When p-type transport in beta′-MoO3 (space group P2_1/c) is calculated with r2SCAN with spin–orbit coupling, the Seebeck coefficient at 300 K (doping 1e+18 per cm³) is 722 μV/K, the Seebeck coefficient at 300 K (doping 1e+19 per cm³) is 523 μV/K, the Seebeck coefficient at 300 K (doping 1e+20 per cm³) is 325 μV/K and the Seebeck coefficient at 300 K (doping 1e+21 per cm³) is 127 μV/K.
When Cs4CuAuAs2 (space group C2/m) is calculated with r2SCAN+rVV10, the electron mass (along a) is 0.32 m_e, the electron mass (normal to the ab plane) is 0.43 m_e and the electron mass (along b) is 0.52 m_e.
When Na4Cu(P3O9)2·4H2O (space group P-1) is calculated with DFT-r2SCAN, the bulk modulus is 36 GPa.
We ran DFT-r2SCAN on Mn3CrS6 (space group R-3) (at 600 K) and found that its frequency below which heat is carried in 100 nm grains (50%) is 66 cm-1 and its frequency below which heat is carried in 100 nm grains (90%) is 186 cm-1.
When barium tritelluride (001) (P-42_1m) on top of lead titanate (100) (P4mm) is calculated with r2SCAN+rVV10, the work of separation is 0.28 J/m², the shortest distance across is 3.05 Å and the interface dipole is -0.62 eV.
When C9H11MnN9O2 (space group C2/c) is calculated with r2SCAN with spin–orbit coupling, the spin magnetisation is 0.19 T.
When CdP2 (space group I4_122) is calculated with DFT-r2SCAN, the powder d is 0.00 pm/V and the largest d with pump and harmonic polarised alike is 0.00 pm/V.
We ran DFT-HSE06 on LaScCu2Ge2 (space group P-3m1) and found that its calculated band gap is 0.00 eV.
When MnFe (space group Pmma) is calculated with DFT-r2SCAN, the unscreened plasma energy of free electrons is 2.31 eV, the least unscreened plasma energy over polarisations is 1.85 eV, the lowest plasmon is 14.00 eV, the sunlight absorbed by an opaque piece is 41 %, the daylight through a 10 nm film is 21 % and the width of hyperbolic range is 0.00 eV.
When K3CaHAs2O8 (space group C2/m) is calculated with DFT-r2SCAN, the electron effective mass is 0.50 electron masses.
We ran DFT-r2SCAN on Nb7B4C4 (space group Immm) and found that its highest phonon energy is 92 meV.
When Ru4PdSi5 (space group P4/mmm) is calculated with WC, the density of states within about 0.2 eV of the Fermi level is 0.202 states/eV per atom.